Calculated properties

Calculations on CuFeO₆Zr₂ (space group R3, rhombohedral) with PBE yield a volume of the conventional unit cell (hexagonal axes) of 360.9 Å³ and a number of atoms in the cell of 30.
With GAM, we obtain for InSb a unit cell volume of 308.3 Å³ and a number of atoms in the cell of 8.
With PET-OMat-S (machine-learned potential), we obtain for Pb5SeTe4 (space group I4/mmm) a cell volume V of 688.5 Å³, a number of formula units Z of 2 and a volume per atom of 34.42 Å³.
With r2SCAN, we obtain for CdMg₃S₄ (space group P4̄3m, cubic) a volume of the conventional unit cell of 186.6 Å³, a number of formula units Z of 1 and a volume per atom of 23.32 Å³.
Calculations on BiInSb2S6 (space group Imm2) with WC (remark: doubtful: it relaxed to a cell whose proportions differ from the given one's by over 8%) yield a unit cell volume of 459.3 Å³ and a number of formula units Z of 2.
Calculations on AlGaIn₂N₄ (space group Cmmm, orthorhombic) with r2SCAN yield a cell volume of 178.7 Å³, a number of formula units Z of 2 and a volume per atom of 11.17 Å³.
Calculations on Ge₄Si₃Sn (space group Amm2, orthorhombic) with PBE yield a unit cell volume of 382.2 Å³ and a number of formula units Z of 2.
With PBEsol, we obtain for N₃Sc₂Y (space group P2/m, monoclinic) a volume of the conventional unit cell of 146.8 Å³ and a number of formula units Z of 2.
With HSE06+D3, we obtain for As2Se3 (space group C2) a unit-cell volume of 484.4 Å³ and a number of atoms in the cell of 20.
Calculations on Ni₅Pt (space group P4/mmm, tetragonal) with PBEsol yield a volume of the conventional unit cell (Z = 1) of 67.83 Å³.
With PBE+D3, we obtain for AlGaInN₃ (space group P3m1, trigonal) a unit cell volume (Z = 2) of 151.7 Å³.
Calculations on Bi₄CrEu₂Mn (space group Imm2, orthorhombic) with PET-OMat-S (machine-learned potential) yield a cell volume (16 atoms) of 463.6 Å³ and a volume per atom of 28.98 Å³.